{"compound": "C6H12", "space_group": "P21/c", "system": "at 2 GPa", "method": "rVV10", "remark": "doubtful", "harmonic mean of the directional hole effective masses [m_e]": 1.978}
{"compound": "C₁₄H₁₀Hg₂S₂", "space_group": "#2", "method": "r2SCAN+rVV10", "hole effective mass at 12° from [11̄1] [m_e]": 1.9, "hole effective mass at 18° from [110] [m_e]": 8.6, "hole effective mass at 20° from [101̄] [m_e]": 42}